First-principles data

rhombohedral BaTiO3(11-20)/rhombohedral IrF3(10-14) interface
functional: r²SCAN+rVV10
work of separation: 2.53 J m⁻²
shortest nearest-neighbor distance across the interface: 1.95 Å
potential step due to the interface dipole: -2.36 eV

P4/mmm CoPt(101) on Pm-3m TmTl(111)
functional: r²SCAN+rVV10
work of separation: 3.37 J m⁻²
shortest nearest-neighbor distance across the interface: 2.67 Å
work function of CoPt minus that of TmTl: 2.11 eV

cubic LiF(100)/tetragonal LaOF(100) interface, coincidence cell 2
functional: r²SCAN+rVV10
work of separation: 0.494 J m⁻²
shortest nearest-neighbor distance across the interface: 1.99 Å
potential step due to the interface dipole: 0.374 eV

P4/nmm SrHCl(001) on Fm-3m CdO(100)
functional: r²SCAN+rVV10
work of separation: 0.38 J m⁻²
shortest nearest-neighbor distance across the interface: 2.74 Å
potential step due to the interface dipole: 0.15 eV

cubic Ti3InN(100)/cubic Cu(110) interface, coincidence cell 4
functional: r²SCAN+rVV10
work of separation: 3.05 J m⁻²
shortest nearest-neighbor distance across the interface: 1.98 Å
work function of Ti3InN minus that of Cu: -0.814 eV

cubic YP(100)/cubic BaSnO3(100) interface
functional: r²SCAN+rVV10
remark: this method failed a lab check: work of separation
work of separation: 2.23 J m⁻²

orthorhombic HfSi2(001)/hexagonal Ru7B3(10-10) interface
functional: r²SCAN+rVV10
work of separation: 4.61 J m⁻²
shortest nearest-neighbor distance across the interface: 2.13 Å
work function of HfSi2 minus that of Ru7B3: -0.52 eV

Im-3m Mo(111) on Cmc21 Ca3Ti2O7(100)
functional: r²SCAN+rVV10
remark: this method failed a lab check: work of separation
work of separation: 1.92 J m⁻²

tetragonal AlInAs2(100) [zincblende (110)]/cubic TiCoSb(110) interface
functional: r²SCAN+rVV10
work of separation: 2.34 J m⁻²
shortest nearest-neighbor distance across the interface: 2.36 Å
potential step due to the interface dipole: 0.128 eV

cubic CaF2(110)/trigonal Si3N4(10-10) interface
functional: r²SCAN+rVV10
work of separation: 1.74 J m⁻²
shortest nearest-neighbor distance across the interface: 1.62 Å
potential step due to the interface dipole: -1.29 eV

Fm-3m Ag(111) on P-3c1 Mg4Nb2O9(0001)
functional: r²SCAN+rVV10
remark: this method failed a lab check: work of separation
work of separation: 0.810 J m⁻²

cubic Y2O3(110)/cubic InAs(110) interface
functional: r²SCAN+rVV10
work of separation: 0.617 J m⁻²
shortest nearest-neighbor distance across the interface: 2.15 Å
potential step due to the interface dipole: -1.48 eV

Ru(0001) on Ta2O5(111) (B-type pentoxide structure)
functional: r²SCAN+rVV10
remark: this method failed a lab check: a work of adhesion's change between two substrates
work of separation: 1.58 J m⁻²
metal–substrate work of adhesion Wa (not exceeding 2σ_metal): 1.58 J m⁻²
contact angle: 121 degrees

Fm-3m SrS(100) on P42/mnm GeO2(110), fit 2
functional: r²SCAN+rVV10
work of separation: 0.532 J m⁻²
shortest nearest-neighbor distance across the interface: 2.66 Å
potential step due to the interface dipole: -1.11 eV

rhombohedral ZnSnF6(01-12)/hexagonal CuAlO2(11-20) interface
functional: r²SCAN+rVV10
work of separation: 0.650 J m⁻²
shortest nearest-neighbor distance across the interface: 1.84 Å
potential step due to the interface dipole: 1.03 eV

cubic SrPd2(100)/orthorhombic CaZrO3(010) interface, coincidence cell 2
functional: r²SCAN+rVV10
remark: this method failed a lab check: work of separation
work of separation: 1.44 J m⁻²

In(101) on NbN(001) (rock salt structure)
functional: r²SCAN+rVV10
work of separation: 1.18 J m⁻²
metal–substrate work of adhesion Wa (not exceeding 2σ_metal): 1.03 J m⁻²
contact angle: 0 degrees
interfacial distance: 2.70 Å

monoclinic MoO2(010)/TiSi2(001) (Fddd) interface, coincidence cell 2
functional: r²SCAN+rVV10
work of separation: 2.35 J m⁻²
shortest nearest-neighbor distance across the interface: 1.68 Å
work function of MoO2 minus that of TiSi2: 2.52 eV

tetragonal MgF2(110)/tetragonal Sr4As2O(110) interface
functional: r²SCAN+rVV10
work of separation: 0.704 J m⁻²
shortest nearest-neighbor distance across the interface: 2.37 Å
potential step due to the interface dipole: 2.09 eV

rhombohedral ZnPtF6(01-12)/hexagonal ZnO(10-10) interface
functional: r²SCAN+rVV10
work of separation: 0.787 J m⁻²
shortest nearest-neighbor distance across the interface: 1.97 Å
potential step due to the interface dipole: 1.95 eV

rhombohedral SmSI(0001)/rhombohedral LaCuO2(01-12) interface
functional: r²SCAN+rVV10
work of separation: 0.288 J m⁻²
shortest nearest-neighbor distance across the interface: 3.48 Å
potential step due to the interface dipole: -0.192 eV

monoclinic As2Te3(100)/cubic Ge(100) interface
functional: r²SCAN+rVV10
work of separation: 0.77 J m⁻²
shortest nearest-neighbor distance across the interface: 2.34 Å
potential step due to the interface dipole: -0.31 eV

P-3m1 HfTe2(0001) on Pm-3n Mo3Si(111)
functional: r²SCAN+rVV10
work of separation: 1.57 J m⁻²
shortest nearest-neighbor distance across the interface: 2.70 Å
work function of HfTe2 minus that of Mo3Si: 0.832 eV

orthorhombic La2TiO5(100)/tetragonal CuInS2(110) interface, coincidence cell 2
functional: r²SCAN+rVV10
work of separation: 1.32 J m⁻²
shortest nearest-neighbor distance across the interface: 2.02 Å
potential step due to the interface dipole: -1.60 eV

tetragonal MgSiAs2(101)/cubic MnO(100) interface
functional: r²SCAN+rVV10
work of separation: 0.872 J m⁻²
shortest nearest-neighbor distance across the interface: 1.95 Å
potential step due to the interface dipole: 0.858 eV

F-43m BeSe(100) on P-421m AgYTe2(001)
functional: r²SCAN+rVV10
work of separation: 0.938 J m⁻²
shortest nearest-neighbor distance across the interface: 2.54 Å
potential step due to the interface dipole: 1.05 eV

orthorhombic CaNb2O4(100)/cubic Xe(100) interface
functional: r²SCAN+rVV10
work of separation: 0.210 J m⁻²
shortest nearest-neighbor distance across the interface: 3.10 Å
potential step due to the interface dipole: 0.964 eV

cubic LuS(100)/orthorhombic InVO4(010) interface, coincidence cell 2
functional: r²SCAN+rVV10
remark: this method failed a lab check: work of separation
work of separation: 2.22 J m⁻²

tetragonal AgAlS2(110)/cubic ZnS(110) interface
functional: r²SCAN+rVV10
work of separation: 0.50 J m⁻²
distance between the closest film and substrate atoms: 2.35 Å
interface dipole barrier: 0.33 eV

cubic Li(110)/hexagonal Sc5Si3(10-10) interface
functional: r²SCAN+rVV10
work of separation: 1.76 J m⁻²
shortest nearest-neighbor distance across the interface: 2.58 Å
work function of Li minus that of Sc5Si3: -1.32 eV

trigonal Ta2C(0001)/hexagonal WS2(0001) interface
functional: r²SCAN+rVV10
remark: this method failed a lab check: work of separation
work of separation: 2.18 J m⁻²

cubic BN(110)/HfO2(011) (Pbca) interface, coincidence cell 2
functional: r²SCAN+rVV10
work of separation: 1.24 J m⁻²
shortest nearest-neighbor distance across the interface: 1.46 Å
potential step due to the interface dipole: 1.21 eV